DFT results

[SG4] Ta7Nb7V7C12P2 [P1], intermediate pair configuration: density of states within about 0.4 eV of the Fermi level = 0.536 states/eV per atom
[r2SCAN+U] Ba2FeV2O9 [P21/m]: bulk modulus = 56 GPa